DFT results

r²SCAN predicts that 12R-Ba<sub>4</sub>ZrRu<sub>3</sub>O<sub>12</sub> has a unit cell volume (hexagonal axes, 60 atoms) of 842.5 Å³.
r²SCAN gives TiMoSn [Cmcm] a conventional cell volume (Z = 4) of 210.6 Å³.
GGA-PBEsol gives GaB<sub>3</sub>P<sub>4</sub> [P-43m] a unit-cell volume of 108.0 Å³ and a number of formula units Z of 1.
MACE-MPA-0 (machine-learned potential) predicts that Fe<sub>3</sub>Pt<sub>6</sub>NiAg<sub>2</sub> [C2/m] has a cell volume V of 355.2 Å³ and a number of formula units Z of 2.
RPBE predicts that γ′-Fe<sub>4</sub>N [Pm-3m] has a cell volume of 56.00 Å³, a number of formula units Z of 1 and a volume per atom of 11.20 Å³.
HSE gives BeZnGe2As4 [I-4] a unit cell volume (16 atoms) of 339.3 Å³.
r²SCAN+rVV10 gives Y<sub>5</sub>SiSe<sub>5</sub> [C2/m] a unit cell volume of 571.3 Å³ and a number of formula units Z of 2.
r²SCAN gives laurionite-type Ba(OH)Cl a conventional cell volume of 290.6 Å³, a number of formula units Z of 4 and a volume per atom of 18.16 Å³.